hybrid DFT (HSE06) gives triclinic AgPbF6 (P-1, triclinic) a unit-cell volume of 151.5 Å³ and a number of formula units Z of 1.
DFT (r2SCAN) gives Dion–Jacobson layered perovskite CsSr2Nb3O10 a unit-cell volume (Z = 1) of 239.7 Å³.
hybrid DFT (HSE06) gives tetragonal Ti3RuRh2 (P4/mmm, tetragonal) a volume of the unit cell of 86.84 Å³, a number of formula units Z of 1 and a volume per atom of 14.47 Å³.
HISS gives Ca4CuNi3Si8 (C2/m) a conventional cell volume (32 atoms) of 559.5 Å³.